DFT results

Q: What does r²SCAN+rVV10 give for the Bi2Te2Se/In2Se3-oct vdW heterojunction?
A: The Eb is 13.92 meV/Å², the separation between the two sheets is 3.475 Å and the potential step due to the interface dipole is -0.216 eV.

Q: What does r²SCAN0 give for pyrochlore LHO in Fd-3m?
A: The E_f is -3.93 eV per atom.

Q: What does r²SCAN+rVV10 give for orthorhombic TlCuZrTe2S in Cmcm?
A: The mean Bader charge on thallium atoms is 0.57 e, the mean Bader charge on copper atoms is 0.29 e, the mean Bader charge on zirconium atoms is 1.88 e, the mean Bader charge on tellurium atoms is -0.81 e and the mean Bader charge on sulfur atoms is -1.11 e.

Q: What does r²SCAN+rVV10 give for orthorhombic Sn3TeSe2 in Immm?
A: The E_f is -0.37 eV per atom.

Q: What does r²SCAN give for orthorhombic SrCuScSe2S in Cmcm (600 K)?
A: The κL along a in a single 100 nm grain is 1.8 W m-1 K-1, the intragrain lattice thermal conductivity along b for a grain size of 100 nm is 0.80 W m-1 K-1 and the phonon thermal conductivity in the c direction inside one 100 nm grain is 1.3 W m-1 K-1.

Task: estimate the r²SCAN+rVV10 result for rhombohedral K3C4S in R-3m.
Answer: electron mean free path–resistivity product λρ_0 58.2 10⁻¹⁶ Ω m², minimum ρλ over the transport axes 38.8 10⁻¹⁶ Ω m² and transport spin polarization (negative if minority spins dominate) 0.00 %

Task: estimate the r²SCAN result for rhombohedral Ca3Pd8Au in R3m.
Answer: computed Eg (with SOC) 0.00 eV

Q: What does HSE give for a Ba self-interstitial in orthorhombic BaTi2O5 (BT2) in Pnma (remark: further charges may be stable)?
A: The (2+/+) level relative to the valence band maximum is 3.90 eV and the (2+/+) level's depth below the conduction band minimum is 0.64 eV.

Q: What does r²SCAN+rVV10 give for rhombohedral CsIrTe2 in R3m?
A: The average volume per atom is 30.4 Å3/atom.

Q: What does r²SCAN+rVV10 give for tetragonal IrNi6Ag in P4/mmm (remark: doubtful: it includes the strain energy of another functional's geometry)?
A: The E_f is 0.13 eV per atom.

Q: What does HSE give for tetragonal SrHg2CdF8 in I-4m2?
A: The computed energy gap is 4.02 eV.

Task: estimate the r²SCAN result for tetragonal AgZnAsO4 in I-4.
Answer: ΔE(VB1–VB2) 0.83 eV

Task: estimate the r²SCAN result for monoclinic Na2Ba4Ca3MgB6N12 in Cm.
Answer: crystallographic density Dx 3.78 g/cc, energy relative to the most stable decomposition products 31 meV/atom and atomization energy per atom 5.20 eV per atom

Task: estimate the N12 result for tetragonal CrNi2Ag in P4/mmm.
Answer: average volume per atom 12.2 Å3/atom

Q: What does HSE06 + SOC give for holes in the valence band of monoclinic BaAs2F8 in C2/m?
A: The absolute Seebeck coefficient S(T = 600 K) at doping level N = 1e+18 cm⁻³ is 777 uV/K, the absolute Seebeck coefficient S(T = 600 K) at doping level N = 1e+19 cm⁻³ is 579 uV/K, the absolute Seebeck coefficient S(T = 600 K) at doping level N = 1e+20 cm⁻³ is 381 uV/K and the absolute Seebeck coefficient S(T = 600 K) at doping level N = 1e+21 cm⁻³ is 185 uV/K.

Q: What does r²SCAN and r²SCAN+rVV10 give for monoclinic C4H12AgNS5 in Cc?
A: The n for E ∥ (θ = 66° from z, φ = 0° from x) is 1.756, the nb is 1.812 and the n for E ∥ (θ = 24° from z, φ = 180° from x) is 2.028.